Calculated properties

crystal	symmetry	method	La 5d electron count per atom (filled states)	La 5d-band center vs. E_F (occupied states) [eV]	La 4f electron count per atom (filled states)	La 4f-band center vs. E_F (occupied states) [eV]	Rh 4d electron count per atom (filled states)	Rh 4d-band center vs. E_F (occupied states) [eV]
Au₂RhLa₃	No. 12	r2SCAN	2.1	-2.37	0.2	-2.25	8.4	-2.63